Calculated properties

With SevenNet-l3i5 (machine-learned potential), we obtain for ZnCdGaNO2 in P21 a B0 of 128 GPa.

With r²SCAN, we obtain for TaRu3 intermetallic in P-6m2 a mean Ta on-site force constant of 197 N/m and a mean Ru on-site force constant of 201 N/m.

With r²SCAN, we obtain for a random solid solution of CaZn3.7Pt1.3 in P6/mmm a heat of mixing of -172.4 meV per atom, an enthalpic interaction parameter of -1.075 eV per shared site, a D_calc of 8.57 g/cm^3 and a departure of the cell volume from Vegard's law (positive if larger) of 0.0 %.

Calculations on the barium yttrium bismuth oxide Ba2YBiO6 in C2/m (at T = 300 K) with r²SCAN yield a lattice thermal conductivity (kL) of 1.7 W/m-K, a kL (no isotope scattering) of 1.7 W/m-K, a phonon thermal conductivity for a grain size of 100 nm of 1.5 W/m-K, a lattice contribution to the thermal diffusivity of 0.76 mm²/s, a CV of 2.21 MJ/(m³ K) and a heat-capacity-weighted phonon–phonon linewidth in per cent of frequency of 4.8.

With r²SCAN, we obtain for Au4InGa2 intermetallic in R-3m an avg. Bader vol. (Au) of 23.7 Å3, an avg. Bader vol. (In) of 17.6 Å3 and an avg. Bader vol. (Ga) of 15.4 Å3.

With HSE06, we obtain for Ag_In in melt-quenched amorphous indium-oxygen (40 at.% In and 60 at.% O) (remark: this method failed its lab check; a learned potential made the glass) a standard deviation of the (0/-1) trap level above EV among sites of 0.37 eV.

Calculations on MgAuIn2 intermetallic in Cmcm with r²SCAN yield a total DOS at the Fermi energy calculated with SOC of 0.33 per eV per atom.

Calculations on Ag4Zn2InGa intermetallic in Cmmm (-0.75% strain applied along the [001] axis) with r²SCAN yield an electronic density of states near the Fermi level (within about 0.2 eV) of 0.276 states/eV per atom, an energy difference ΔE with respect to the unstrained lattice of 0.229 meV per atom and a σ (uniaxial, tension positive) of -0.471 GPa.

With r²SCAN, we obtain for Ni3Pd5 in P4/mmm a Drude plasma frequency of 6.11 eV, a square root of the mean-square Fermi velocity of 4.36 ×10⁵ m/s, a figure of merit ρ0λ of 7.79 ×10⁻¹⁶ Ω m², a minimum plasma energy ħω_p of 5.56 eV, a maximum plasma frequency of 6.36 eV and a ρ0λ along the best axis of 6.85 ×10⁻¹⁶ Ω m².

Calculations on the lead oxide PbO in Imm2 with r2SCAN+rVV10 shifted to the HSE06 gap yield a long-wavelength refractive index of 2.60, an optical dielectric constant of 6.77, an index of refraction n for 589 nm light of 2.92, a long-wavelength refractive-index anisotropy of 0.156, a birefringence value (Δn) at λ = 589 nm of 0.287 and a direct-transition absorption onset at α = 1 × 10⁴ cm⁻¹ of 2.29 eV. When PbO (litharge, P4/nmm) is measured, the refractive index is 2.61. When PbO (phase not stated) is measured, the size of the birefringence is 0.13.

Calculations on a (100) slab of barium bismuth oxide Ba2Bi2O5 in P21/c with r2SCAN+rVV10 yield an E_vac − E_CBM (semilocal DFT) of 2.76 eV and a surface semilocal IP of 4.94 eV.

With HSE06, we obtain for the (110) surface of KAlTi2O6 in C2/c (13.5 Å film) an avg. NN distance rNN of 1.862 Å, a film thickness measured between the outermost atomic centers of 13.07 Å and a min. internuclear distance of 1.732 Å.

Calculations on Na3NiCo3O8 in R-3m with r2SCAN+U shifted to the HSE06 gap yield a calculated excess of the optical onset over the energy gap of 0.04 eV, a direct-transition absorption onset at α = 10 × 10⁴ cm⁻¹ of 2.90 eV, a direct contribution to the absorption coefficient at 589 nm of 0.00 per μm and an ideal solar cell efficiency for a 0.5 μm thick absorber with direct absorption only of 9.2 %.

Calculations on SrLaIr4 in R-3m with r²SCAN yield a calculated Eg of 0.00 eV.

With r2SCAN+rVV10, we obtain for the hafnium titanium sulfide Hf2TiS6 in C2/m an elastic tensor component C11 of 39.6 GPa, an elastic tensor component C12 of 15.8 GPa, an elastic tensor component C13 of 29.7 GPa, an elastic tensor component C22 of 153 GPa, an elastic tensor component C23 of 22.0 GPa and an elastic tensor component C33 of 110 GPa.

Calculations on the magnesium plutonium fluoride MgPuF6 in C2/m with r2SCAN+U yield a per-atom electron population of the occupied Pu(6d) states of 1.1, a centroid of the occupied Pu 6d PDOS (E_VBM = 0) of -3.59 eV, a per-atom electron population of the occupied Pu(5f) states of 4.6, a centroid of the occupied Pu 5f PDOS (E_VBM = 0) of -1.17 eV, a per-atom electron population of the occupied F(2p) states of 5.6 and a centroid of the occupied F 2p PDOS (E_VBM = 0) of -2.98 eV.

With r²SCAN, we obtain for Sr4SnO6 in R-3c a mean Sr on-site force constant of 124 N/m, a mean Sn on-site force constant of 418 N/m and a mean O on-site force constant of 135 N/m.

With r²SCAN, we obtain for the manganese gallium aluminum sulfide MnGa2AlS6 in C2/c (at T = 600 K) an upper cut-off frequency enclosing 50% of the integrated spectral thermal conductivity κ(ω) of 45 cm⁻¹ and an upper cut-off frequency enclosing 90% of the integrated spectral thermal conductivity κ(ω) of 90 cm⁻¹.

Calculations on S2 Se3 Sn6 Te1 in C2/m with r2SCAN+rVV10 yield a ρλ product along the least favorable axis of 307 ×10⁻¹⁶ Ω m².

Calculations on natisite-type Li2TiGeO5 with r2SCANh yield a calculated minimum direct band gap of 5.42 eV.

With r2SCAN+rVV10, we obtain for a film of BaPd(010) on Ta2Ni(110) a work of interfacial separation of 2.08 J m-2, a closest atomic contact across the interface of 2.73 Å and a contact potential Vc of -1.81 eV.

With r²SCAN, we obtain for the yttrium indium nitride Y4InN3 in P63/mmc a ρλ product along the least favorable axis of 361 ×10⁻¹⁶ Ω m².

Calculations on the strontium aluminum germanide Sr4AlGe3 in Pmm2 with r²SCAN yield an electric field gradient Vzz at Al of -0.66 ×10²¹ V/m², a (Vxx − Vyy)/Vzz at the Al site of 0.83, a magnitude of CQ(Al) of 2.35 MHz and a highest Al NQR frequency of 0.640 MHz.

Calculations on Zr2Pt2GaAl intermetallic in P-6m2 with PBEsol yield a B0 of 162 GPa.